Computed values

Calculations on Ti substituting for Sc (8-fold site) in Sc5Ge3 in P63/mcm (1 in 20) with HSE06 yield a density of states within about 0.4 eV of the Fermi energy of 0.456 states/eV per atom.
Calculations on NbV3O8 in No. 10 with PBEsol yield a density of states within about 0.4 eV of the Fermi energy of 0.505 states/eV per atom, a spin polarization P close to the Fermi level of 80.26 % and a max. atomic spin moment ms of 1.401 Bohr magnetons.
With HSE12s+SOC, we obtain for a neutral vacancy on the aluminum sublattice (9-fold site) in BaAuAl6 in No. 123 (32-atom cell) a density of states within about 0.4 eV of the Fermi energy of 0.252 states/eV per atom.
Calculations on a chlorine-for-oxygen substitution (site 1 of 3) in Ca2Co3O8 in No. 12 (1 in 16) with PBEsol yield a density of states within about 0.4 eV of the Fermi energy of 0.482 states/eV per atom, a spin polarization P close to the Fermi level of -57.11 %, a total magnetization of the cell of 5 Bohr magnetons and a max. atomic spin moment ms of 0.689 Bohr magnetons.
Calculations on a neutral vacancy on the yttrium sublattice in YCu6O8 in No. 225 (60-atom cell) with PBEsol yield a density of states within about 0.4 eV of the Fermi energy of 0.508 states/eV per atom.
With HSE06, we obtain for a hafnium-for-aluminum substitution in AlB2 in No. 191 (1 in 18) a density of states within about 0.4 eV of the Fermi energy of 0.092 states/eV per atom.
Calculations on an indium-for-zinc substitution in Sr3Pt7Zn2 in No. 12 (1 in 6) with HSE06 yield a density of states within about 0.4 eV of the Fermi energy of 0.352 states/eV per atom.
Calculations on Nb2CN in Imm2 with PBEsol (remark: doubtful: it relaxed to a cell whose proportions differ from the given one's by over 8%) yield a density of states within about 0.4 eV of the Fermi energy of 0.492 states/eV per atom, a Hill shear modulus of 182.5 GPa, an E_VRH of 458.0 GPa, a mixing energy relative to NbN and NbC in the P-6m2 structure of -37.04 meV per atom, a Voigt-Reuss-Hill Poisson ratio ν_VRH of 0.255 and a polycrystalline longitudinal sound velocity of 8.307 km/s.
Calculations on Ti4NiPt in No. 129 (2 + 2 superlattice) with HSE06 yield a density of states within about 0.4 eV of the Fermi energy of 0.508 states/eV per atom.
Calculations on Co2NiCuIn4 in No. 25 with r2SCAN yield a density of states within about 0.4 eV of the Fermi energy of 0.430 states/eV per atom, a spin polarization P close to the Fermi level of -28.11 % and a max. atomic spin moment ms of 1.149 Bohr magnetons.
With PBEsol, we obtain for NbNi2 in Cmcm a density of states within about 0.4 eV of the Fermi energy of 0.679 states/eV per atom.
With PBEsol, we obtain for VSnS3Se in No. 46 (+2% biaxial strain in the (001) plane, other dimensions held) a density of states within about 0.4 eV of the Fermi energy of 0.523 states/eV per atom, a spin polarization P close to the Fermi level of 25.39 %, a max. atomic spin moment ms of 0.743 Bohr magnetons, an E_strained − E_unstrained of 3.835 meV per atom and an average in-plane normal stress (+ tensile, − compressive) of 1.349 GPa.
With PBEsol+SOC, we obtain for Hf3VS4Se4 in No. 164 a density of states within about 0.4 eV of the Fermi energy of 0.293 states/eV per atom, a max. atomic spin moment ms of 1.208 Bohr magnetons and a magnitude of the largest atomic orbital magnetic moment of 0.014 Bohr magnetons.
With LDA (VWN), we obtain for Nb15In in No. 221 a density of states within about 0.4 eV of the Fermi energy of 1.128 states/eV per atom.
With r2SCAN, we obtain for WCoPt2 in No. 139 (spins alternating (110) planes) a density of states within about 0.4 eV of the Fermi energy of 0.826 states/eV per atom and a max. atomic spin moment ms of 1.573 Bohr magnetons.
With WC, we obtain for MnB4 in Immm (spins parallel) a density of states within about 0.4 eV of the Fermi energy of 0.176 states/eV per atom, a spin polarization P close to the Fermi level of -5.41 % and a max. atomic spin moment ms of 0.551 Bohr magnetons.